CdPbP2 (I-42d) by PBEsol → unit cell volume 424.9 Å³, number of atoms in the cell 16, volume per atom 26.56 Å³
SnPtS2TeSe (#12) by rVV10 → unit cell volume 590.8 Å³, number of atoms in the cell 24, volume per atom 24.62 Å³
GeSb2S4 (#160) by rev-vdW-DF2 → unit cell volume (hexagonal axes, Z = 3) 488.5 Å³, volume per atom 23.26 Å³
HfPtSi (Pnma) by PET-OMat-S+D3(BJ) (machine-learned potential) → cell volume (12 atoms) 188.5 Å³
CuHg2AlSe2S2 (#42) by HISS → unit cell volume (32 atoms) 748.0 Å³
CaY2NS2 (#164) by r²SCAN → unit cell volume 114.8 Å³, number of formula units Z 1
MnFe5PtCo (#38) by r²SCAN → unit cell volume (16 atoms) 199.1 Å³, volume per atom 12.44 Å³
CsLiTa2O6 (#225) by SevenNet-l3i5 (machine-learned potential) → cell volume 533.5 Å³, number of formula units Z 4
Ba2HgBi2 (#71) by r2SCAN+rVV10 → volume of the unit cell 386.2 Å³, number of atoms in the cell 10, volume per atom 38.62 Å³
Au3Ge (P63/mmc) by r²SCAN → cell volume (Z = 2) 143.5 Å³
Mg3SnTe4 (#121) by PBEsol → unit cell volume 575.8 Å³, number of atoms in the cell 16
hexagonal FeTe (P63/mmc) by CHGNet 0.3.0 (machine-learned potential) → cell volume (4 atoms) 73.57 Å³
Ti3Zn4Al5 (#47) by r²SCAN → unit-cell volume (Z = 1) 179.3 Å³
CuAl (#131) by r²SCAN → cell volume V 105.8 Å³, number of formula units Z 4, volume per atom 13.23 Å³
CdBeSiO4 (#82) by r²SCAN → cell volume 161.6 Å³, number of formula units Z 2
rock salt magnesium selenide by r2SCAN+rVV10 → unit cell volume 162.3 Å³, number of atoms in the cell 8
SnCuPF (#123) by PBE+D3(BJ) → cell volume V 69.44 Å³, number of atoms in the cell 4
IrPtGe2Si2 (#166) by r²SCAN → cell volume V (hexagonal axes, Z = 3) 298.9 Å³, volume per atom 16.60 Å³
BaLa2CuO5 (P4/mbm) by PBE → volume of the conventional unit cell 279.5 Å³, number of atoms in the cell 18
Hf2ZrTi2N5 (Imm2) by MACE-MPA-0 (machine-learned potential) → conventional cell volume 221.4 Å³, number of formula units Z 2
InAlO3 (#155) by vdW-DF-cx → unit cell volume (hexagonal axes, Z = 6) 325.0 Å³, volume per atom 10.83 Å³
HfCoNiIn (#216) by BEEF-vdW → cell volume 249.0 Å³, number of atoms in the cell 16
hexagonal delafossite copper scandium oxide by rigid-ion Morse (force field) → cell volume V (Z = 2) 101.8 Å³
CdHgZnTe3 (#44) by revPBE → cell volume V 426.3 Å³, number of atoms in the cell 12
wurtzite ZnTe (P63mc) by PBEsol → volume of the conventional unit cell (4 atoms) 111.8 Å³
Au3AsS3 (#161) by PET-MAD-S 1.6 (machine-learned potential) → unit cell volume (hexagonal axes) 930.6 Å³, number of formula units Z 6, volume per atom 22.16 Å³
K5Ni2F12 (R-3m) by r2SCAN+U → unit cell volume (hexagonal axes) 896.6 Å³, number of formula units Z 3
BeGa4As4Te (#160) by r²SCAN → unit cell volume (hexagonal axes, Z = 3) 681.9 Å³
HfNb2S6 (#162) by HSE06+D3(BJ) → volume of the conventional unit cell 168.4 Å³, number of atoms in the cell 9, volume per atom 18.71 Å³
Zr6RuIn2 (#189) by r²SCAN → volume of the unit cell 197.6 Å³, number of formula units Z 1
Nb5S2 (#15) by r²SCAN → unit cell volume (28 atoms) 459.8 Å³, volume per atom 16.42 Å³
SrHg (#221) by PBE+D3 → unit-cell volume (2 atoms) 61.90 Å³